DFT results

Formula	Symmetry	Case	expt.	Functional	Remark	Formation enthalpy [eV per atom]
VCoNi2	I4/mmm	-	-	r²SCAN	-	-0.14
tetragonal Ca4MgTl5	P4/mmm	-	-	r²SCAN	-	-0.43
tetragonal iron trialuminide	P42/mnm	-	FeAl3 (C2/m): formation enthalpy = -112.1 kJ/mol (298 K)	r²SCAN	-	-0.21
FrAlHBr3	Pnma	-	-	r2SCAN+rVV10	-	-1.30
tetragonal AsRbRh	P4/nmm	-	-	vdW-DF3-opt2	-	-0.50
rhombohedral AgFeSe2	R3m	-	-	r2SCAN+rVV10	-	-0.18
triclinic HfI6RbZr2	P-1	nonmagnetic calculation	-	r2SCAN+D3	-	-1.05
olivine magnesium orthogermanate	-	-	-	HSE	-	-2.41
TaNbNi4Ir2	Amm2	-	-	r²SCAN	-	-0.45
rhombohedral F6IrZn	R-3	-	-	r²SCAN	-	-2.01
ullmannite-type PdSbTe	-	-	-	GGA-PBEsol	-	-0.40
BaSmNi2O6	P4/mmm	-	-	r²SCAN	-	-2.10
Rb2In3	I4/mmm	-	-	r2SCAN+rVV10	-	-0.26
SiC	Pmm2	-	SiC (3C, F-43m): formation enthalpy = -62.7 kJ/mol (298 K)	PET-OMAD-S (machine-learned potential)	doubtful: it includes the strain energy of another functional's geometry	0.77
Dy2InGe2	P4/mbm	-	-	GGA-PBE	-	-0.71
AlB2-type molybdenum diboride	-	-	formation enthalpy = -96.3 kJ/mol (hexagonal, 298 K)	MACE-MPA-0 (machine-learned potential)	-	-0.29
trigonal Br2H4Lu3	P-3m1	-	-	r2SCAN+rVV10	-	-1.17
orthorhombic Mg2NdNi	Cmcm	-	-	r²SCAN	-	-0.20
cubic H6MgOsZn	F-43m	-	-	r2SCAN+D3	-	-0.20
rhombohedral CrS3V	R-3	-	-	r2SCAN+rVV10	-	-1.13
hexagonal Ag2CuIn	P-6m2	-	-	PET-OMAD-S (machine-learned potential)	-	0.13
tetragonal Al3LiSb2Te2	P-4m2	-	-	r2SCAN+rVV10	-	-0.52
cubic In4PSb3	P-43m	-	-	GGA-PBEsol	-	-0.07
tetragonal Al12Si3Ta2Ti3	I4/mmm	-	-	GGA-PBE	-	-0.35
tetragonal BNaO4Si	I-4	-	-	r²SCAN	-	-2.73
hexagonal InPt2Sb	P-6m2	-	-	r²SCAN	-	-0.57
rhombohedral FHfN	R-3m	-	-	r²SCAN	-	-2.80
Ag2SnTe3	Cc	-	-	GGA-PBEsol	-	-0.08
monoclinic LiLuO8W2	P2/c	-	-	HSE	-	-2.55
cubic Pt2ScZn	Fm-3m	nonmagnetic calculation	-	GGA-PBE	-	-0.92
rhombohedral BiO6Rb2Re	R3m	-	-	r²SCAN	-	-1.67
trigonal La3LuO14Ta2Zn3	P321	-	-	HSE	-	-2.77